First-principles data

- MoIr5 [Cmmm]: PBEsol lowest optical-branch frequency at the BZ center (negative for an imaginary mode) 105.6 cm-1
- Mo2Ru3Ni [P3m1], +1.5% shear strain between [11-20] and [1-100]: r2SCAN lowest optical-branch frequency at the BZ center (negative for an imaginary mode) 62.78 cm-1
- NbPt$_2$ [Immm, #71], (001)-plane biaxial strain: -0.8%: PBEsol lowest optical-branch frequency at the BZ center (negative for an imaginary mode) 111.4 cm-1
- Al$_5$P$_3$AsSb [R3m, #160]: r2SCAN lowest optical-branch frequency at the BZ center (negative for an imaginary mode) 51.06 cm-1
- SrPdF6 [Fm-3m], +2% biaxial strain in the (001) plane: PET-MAD-S 1.6 (machine-learned potential) lowest optical-branch frequency at the BZ center (negative for an imaginary mode) -80.32 cm-1
- CaMgAl [P4/nmm], at 2 GPa: r2SCAN lowest optical-branch frequency at the BZ center (negative for an imaginary mode) 123.2 cm-1
- Sc$_2$InAl$_3$N$_6$ [P$\bar{3}$m1, #164]: r2SCAN lowest optical-branch frequency at the BZ center (negative for an imaginary mode) 97.38 cm-1, lattice thermal conductivity (κ$_{xx}$ + κ$_{yy}$ + κ$_{zz}$)/3 at 300 K 12.54 W/m·K, lattice contribution to the thermal conductivity normal to the c axis at 300 K 13.55 W/m·K, c-axis phonon thermal conductivity κ$_{ph}$ at T = 300 K 10.54 W/m·K, mean κ$_{lat}$ of the monoisotopic crystal at T = 300 K 12.55 W/m·K
- Au$_4$Al$_4$TeSe$_7$ [Pm, #6]: SevenNet-l3i5 (machine-learned potential) lowest optical-branch frequency at the BZ center (negative for an imaginary mode) 31.65 cm-1
- MnGaGe [P4/nmm, #129], -2.4% [100] uniaxial strain: MACE-MPA-0 (machine-learned potential) lowest optical-branch frequency at the BZ center (negative for an imaginary mode) 93.65 cm-1
- Te$_3$SeO$_8$ [C2, #5], at p = 8 GPa: HSEsol lowest optical-branch frequency at the BZ center (negative for an imaginary mode) 68.18 cm-1
- Sn3GeO8 [P-4m2], +1% biaxial strain in the (110) plane: r²SCAN+D3(BJ)-ATM lowest optical-branch frequency at the BZ center (negative for an imaginary mode) 55.45 cm-1, mean clamped-ion dielectric constant 3.817, long-wavelength refractive index n$_∞$ averaged over polarisation directions 1.954
- K4SeSO6 [P3m1], -3% biaxial strain in the (0001) plane, other dimensions held: PBEsol lowest optical-branch frequency at the BZ center (negative for an imaginary mode) -77.87 cm-1, mean clamped-ion dielectric constant 2.673, long-wavelength refractive index n$_∞$ averaged over polarisation directions 1.635, optical anisotropy Δn (n$_e$ − n$_o$) -0.045